At the DFT-r2SCAN level, Fe17Sc2C2 (C2/m) shows a formation energy relative to the convex hull of 90 meV atom⁻¹, a cohesive energy Ec of 4.91 eV atom⁻¹, a total density of states (TDOS) at EF of 0.41 per eV per atom, an unenhanced Sommerfeld coefficient γ of 20.4 mJ/(mol K²) and a theoretical density of 6.77 g cm⁻³.
According to DFT-r2SCAN, Sc3S4 (C2/m) has an isochoric heat capacity CV at T = 50 K of 22.4 J/(mol K), an isochoric heat capacity CV at T = 100 K of 78.4 J/(mol K), an isochoric heat capacity CV at T = 200 K of 137.9 J/(mol K), an isochoric heat capacity CV at T = 298 K of 156.1 J/(mol K), an isochoric heat capacity CV at T = 600 K of 170.1 J/(mol K) and an isochoric heat capacity CV at T = 1000 K of 172.9 J/(mol K).
According to DFT-r2SCAN, GaGeO3 (P-31m) has an isochoric heat capacity CV at T = 50 K of 9.5 J/(mol K), an isochoric heat capacity CV at T = 100 K of 32.0 J/(mol K), an isochoric heat capacity CV at T = 200 K of 69.5 J/(mol K), an isochoric heat capacity CV at T = 298 K of 91.0 J/(mol K), an isochoric heat capacity CV at T = 600 K of 114.0 J/(mol K) and an isochoric heat capacity CV at T = 1000 K of 120.5 J/(mol K).
According to DFT-r2SCAN, GaAlPSb (Pmm2) has a lowest zone-centre optic mode frequency (negative when imaginary) of 84.79 cm⁻¹, a coefficient of linear expansion at 300 K averaged over the three principal axes of 5.129 ×10⁻⁶ K⁻¹, a heat-capacity-weighted average of the mode Grüneisen parameters at 300 K of 0.695, a Cp (300 K) of 89.68 J/(mol K) and a S(298.15 K) of 117.00 J/(mol K).
According to PBEsol+DMFT, CoIrGeO6 (P-31m) has an electronic specific heat coefficient Cel/T of 28.710 mJ/(mol K²).
According to DFT-r2SCAN, Fe2SrB6 (Immm) has a formation energy relative to the convex hull of 143 meV atom⁻¹, a cohesive energy Ec of 5.64 eV atom⁻¹, a total density of states (TDOS) at EF of 0.22 per eV per atom, an unenhanced Sommerfeld coefficient γ of 4.68 mJ/(mol K²) and a theoretical density of 5.23 g cm⁻³.
According to r²SCAN+rVV10, PdBa4P (C2/m) has a formation energy relative to the convex hull of 57 meV atom⁻¹, a cohesive energy Ec of 3.50 eV atom⁻¹, a total density of states (TDOS) at EF of 0.55 per eV per atom, an unenhanced Sommerfeld coefficient γ of 7.80 mJ/(mol K²) and a theoretical density of 3.98 g cm⁻³.
According to DFT-r2SCAN, Bi2YbO4Br (P4/mmm) has an entropy of lattice vibrations at 50 K of 28.8 J/(mol K), an entropy of lattice vibrations at 100 K of 80.0 J/(mol K), an entropy of lattice vibrations at 200 K of 164.8 J/(mol K), an entropy of lattice vibrations at 298 K of 228.8 J/(mol K), an entropy of lattice vibrations at 600 K of 356.0 J/(mol K) and an entropy of lattice vibrations at 1000 K of 456.0 J/(mol K).
According to DFT-r2SCAN, IrNiLa3 (C2/m) has a formation energy relative to the convex hull of 49 meV atom⁻¹, a cohesive energy Ec of 5.18 eV atom⁻¹, a total density of states (TDOS) at EF of 0.73 per eV per atom, an unenhanced Sommerfeld coefficient γ of 8.65 mJ/(mol K²), a theoretical density of 7.57 g cm⁻³ and a DFT+SOC formation energy of -0.452 eV atom⁻¹.
According to DFT-r2SCAN, Sc2PtGa3 (Fmmm) has a formation energy relative to the convex hull of 61 meV atom⁻¹, a cohesive energy Ec of 4.59 eV atom⁻¹, a total density of states (TDOS) at EF of 0.45 per eV per atom, an unenhanced Sommerfeld coefficient γ of 6.36 mJ/(mol K²), a theoretical density of 7.84 g cm⁻³ and a DFT+SOC formation energy of -0.873 eV atom⁻¹.
According to DFT-r2SCAN, Cu2SiSe2S (Cmc21) has an isochoric heat capacity CV at T = 50 K of 43.2 J/(mol K), an isochoric heat capacity CV at T = 100 K of 86.4 J/(mol K), an isochoric heat capacity CV at T = 200 K of 123.6 J/(mol K), an isochoric heat capacity CV at T = 298 K of 136.2 J/(mol K), an isochoric heat capacity CV at T = 600 K of 145.8 J/(mol K) and an isochoric heat capacity CV at T = 1000 K of 148.2 J/(mol K).
According to PBEsol+DMFT, ordered W0.25Mo0.75O2 (Immm) (keeping the WTi3O8 lattice) has an electronic specific heat coefficient Cel/T of 7.137 mJ/(mol K²).
According to DFT-r2SCAN, V2B3 (Cmcm) has an entropy of lattice vibrations at 50 K of 0.5 J/(mol K), an entropy of lattice vibrations at 100 K of 5.5 J/(mol K), an entropy of lattice vibrations at 200 K of 27.5 J/(mol K), an entropy of lattice vibrations at 298 K of 53.0 J/(mol K), an entropy of lattice vibrations at 600 K of 119.0 J/(mol K) and an entropy of lattice vibrations at 1000 K of 177.5 J/(mol K).
According to PBEsol+DMFT, VZr2Hf3N6 (P3m1) (+2% isotropic strain within the (0001) plane) has an electronic specific heat coefficient Cel/T of 39.59 mJ/(mol K²).
At the DFT-r2SCAN level, Ti2RuRh (Fm-3m) shows a lowest zone-centre optic mode frequency (negative when imaginary) of 177.5 cm⁻¹, a coefficient of linear expansion at 300 K averaged over the three principal axes of 8.269 ×10⁻⁶ K⁻¹, a heat-capacity-weighted average of the mode Grüneisen parameters at 300 K of 1.988, a Cp (300 K) of 96.60 J/(mol K) and a S(298.15 K) of 123.12 J/(mol K).
At the r²SCAN+rVV10 level, ScLa3O (Pm-3m) shows a formation energy relative to the convex hull of 55 meV atom⁻¹, a cohesive energy Ec of 5.20 eV atom⁻¹, a total density of states (TDOS) at EF of 0.81 per eV per atom, an unenhanced Sommerfeld coefficient γ of 9.55 mJ/(mol K²) and a theoretical density of 5.97 g cm⁻³.
According to DFT-r2SCAN, TaHf4C5 (I4/m) has a formation energy relative to the convex hull of 2 meV atom⁻¹, a cohesive energy Ec of 8.18 eV atom⁻¹, a total density of states (TDOS) at EF of 0.17 per eV per atom, an unenhanced Sommerfeld coefficient γ of 3.9 mJ/(mol K²), a theoretical density of 13.04 g cm⁻³ and a DFT+SOC formation energy of -1.034 eV atom⁻¹.
According to PBEsol+DMFT, Mn6CN2 (P-31m) (at 5 gigapascals) has an electronic specific heat coefficient Cel/T of 118.17 mJ/(mol K²).
In experiments on V2Zr (cubic C15 Laves, Fd-3m), the Sommerfeld coefficient is 69 mJ/(mol K²) (retained cubic phase, separated from mixed-phase samples, heat pulse calorimetry). At the PBEsol+DMFT level, V2Zr (I4/mmm) shows an electronic specific heat coefficient Cel/T of 13.131 mJ/(mol K²).
According to DFT-r2SCAN, Cu11Sb3 with Au on 11 of 22 Cu sites and Zn on 2 of 6 Sb sites (remark: it fails the test of stability) has a relative formation volume ΔVf/V_elements of -4.25 %, a ΔHf of 0.00962 eV/atom and an energy relative to the lowest-energy decomposition products of 0.086 eV/atom.
According to DFT-r2SCAN, CoNbB4 (P6/mmm) has a formation energy relative to the convex hull of 123 meV atom⁻¹, a cohesive energy Ec of 6.37 eV atom⁻¹, a total density of states (TDOS) at EF of 0.22 per eV per atom, an unenhanced Sommerfeld coefficient γ of 3.06 mJ/(mol K²) and a theoretical density of 6.63 g cm⁻³.
According to DFT-r2SCAN, Cu8MgY3 (R3m) has a formation energy relative to the convex hull of 62 meV atom⁻¹, a cohesive energy Ec of 3.94 eV atom⁻¹, a total density of states (TDOS) at EF of 0.61 per eV per atom, an unenhanced Sommerfeld coefficient γ of 17.2 mJ/(mol K²) and a theoretical density of 6.86 g cm⁻³.
According to PBEsol+DMFT, the (001) facet of IrTiSc (Pnma) (film 7.7 angstroms in thickness) has an electronic specific heat coefficient Cel/T of 13.602 mJ/(mol K²).
According to PBEsol+DMFT, NbWSi2 (P4mm) has an electronic specific heat coefficient Cel/T of 4.492 mJ/(mol K²).